Al₃Au₄CaSr₂ [P4̄m2] | r²SCAN | distance to the convex hull: 71 meV/atom | cohesive energy of the solid: 3.68 eV per atom | DOS(EF): 0.51 per eV per atom | Sommerfeld constant without mass enhancement: 12.1 mJ/(mol K²) | volumetric mass density: 7.75 g cm⁻³ | E_form (SOC): -0.691 eV per atom
Ag3Pd3IrO8 [C2/m] | r²SCAN | distance to the convex hull: 76 meV/atom | cohesive energy of the solid: 3.85 eV per atom | DOS(EF): 0.21 per eV per atom | Sommerfeld constant without mass enhancement: 7.3 mJ/(mol K²) | volumetric mass density: 7.77 g cm⁻³ | E_form (SOC): -0.474 eV per atom
GaRu₃Y₂ [R3̄m] | r²SCAN | distance to the convex hull: 2 meV/atom | cohesive energy of the solid: 5.45 eV per atom | DOS(EF): 0.60 per eV per atom | Sommerfeld constant without mass enhancement: 8.46 mJ/(mol K²) | volumetric mass density: 8.51 g cm⁻³
Pd₉RhMn₂ [P4/mmm] | r²SCAN | distance to the convex hull: 38 meV/atom | cohesive energy of the solid: 4.29 eV per atom | DOS(EF): 0.80 per eV per atom | Sommerfeld constant without mass enhancement: 22.7 mJ/(mol K²) | volumetric mass density: 10.92 g cm⁻³